We ran DFT-r2SCAN on cubic URh3B in No. 221 and found that its principal component of the electric field gradient at the uranium site is 0.00 ×10²¹ V/m², its principal component of the electric field gradient at the rhodium site is -6.70 ×10²¹ V/m², its asymmetry parameter of the electric field gradient at Rh is 0.00 and its principal component of the electric field gradient at the boron site is 0.00 ×10²¹ V/m².
We ran DFT-HSE06 on Cl at the O position in amorphous O0.6667Si0.3333 (average over sites) (remark: this method missed its lab check; a learned potential made the glass; HSE06 spreads holes too much in silica; only 3 of 6 sites gave a value) and found that its vertical charge transition level above the VBM, charge 0 to +1 is 2.17 eV, its energy separation from the vertical 0 → +1 level up to the conduction band edge is 5.34 eV, its vertical charge transition level above the VBM, charge 0 to -1 is 7.44 eV and its energy separation from the vertical 0 → -1 level up to the conduction band edge is 0.07 eV.
When monoclinic ZnInGaTe2Se2 in No. 5 is calculated with r2SCAN+rVV10, the mean atoms-in-molecules (AIM) basin volume for Zn is 16.1 Å³, the mean atoms-in-molecules (AIM) basin volume for In is 22.5 Å³, the mean atoms-in-molecules (AIM) basin volume for Ga is 16.2 Å³, the mean atoms-in-molecules (AIM) basin volume for Te is 39.7 Å³ and the mean atoms-in-molecules (AIM) basin volume for Se is 33.5 Å³.
When tetragonal Nb4AlSn in No. 97 is calculated with DFT-PBEsol (remark: without LO-TO splitting), the highest Γ-point phonon frequency is 393 cm^-1.